DFT results

Q: What does MACE-MPA-0 (machine-learned potential) give for tetragonal GaMnIr₂ (P4/mmm)?
A: The unit-cell volume (Z = 1) is 56.41 Å³.

Task: estimate the r2SCAN result for clinometaborite (metaboric acid).
Answer: unit-cell volume 425.8 Å³ and number of atoms in the cell 48

Task: estimate the PBE+D3(BJ) result for triclinic vanadium(V) oxide arsenate (P1̄).
Answer: unit-cell volume (14 atoms) 208.9 Å³ and volume per atom 14.92 Å³

Task: estimate the r2SCAN result for rhombohedral LaFeO3 (R-3c).
Answer: unit-cell volume (hexagonal axes, 30 atoms) 366.5 Å³

Task: estimate the PBEsol result for ZrPdAg (I4mm).
Answer: unit-cell volume 105.0 Å³ and number of formula units Z 2

Task: estimate the r2SCAN result for orthorhombic HfCu₂AgLiTe₂S₂ (Cmm2).
Answer: unit-cell volume (Z = 2) 427.7 Å³

Task: estimate the PBEsol result for orthorhombic ZrHf₂N₄ (Cmcm).
Answer: unit-cell volume (Z = 4) 328.2 Å³ and volume per atom 11.72 Å³

Q: What does HSE06 give for tetragonal ordered Mg₀.₅Zn₀.₅Sc (P4mm)?
A: The unit-cell volume is 85.66 Å³ and the number of atoms in the cell is 4.